| compound | space group | theory | result |
|---|---|---|---|
| FrLaO2 | P63/mmc | PET-MAD-S 1.6 (machine-learned potential) | unit cell volume 177.0 Å³; number of atoms in the cell 8; volume per atom 22.12 Å³ |
| LuVO4 | Cmcm | r2SCAN meta-GGA | unit cell volume (Z = 4) 343.0 Å³ |
| Mg3Y3PtSi2 | P-62m | r2SCAN+SOC | unit cell volume 192.1 Å³; number of atoms in the cell 9; volume per atom 21.34 Å³ |
| FeCo5Al6 | Cmmm | r2SCAN meta-GGA | unit cell volume 270.5 Å³; number of formula units Z 2 |
| RuAl3 | P42/mnm | r2SCAN meta-GGA | unit cell volume 275.9 Å³; number of atoms in the cell 16 |
| CaAuCuGe2 | I-4m2 | GGA-PBEsol | unit cell volume (Z = 2) 185.2 Å³ |
| Ba2LaReO6 | Fm-3m | r2SCAN meta-GGA | unit cell volume (40 atoms) 640.0 Å³ |
| BaHfAs2 | C2/m | PET-OMat-S (machine-learned potential) | unit cell volume (8 atoms) 215.7 Å³ |
| Mg(CN)2 | P-43m | r2SCAN meta-GGA | unit cell volume (10 atoms) 237.5 Å³ |
| MgW2Si2 | P4/mbm | SOGGA | unit cell volume 143.8 Å³; number of formula units Z 2; volume per atom 14.38 Å³ |
| B2 ScAl | - | AM05 | unit cell volume (2 atoms) 37.77 Å³ |
| HfTiPt2Se8 | C2 | PET-OMAD-S+D3(BJ) (machine-learned potential) | unit cell volume 485.4 Å³; number of atoms in the cell 24 |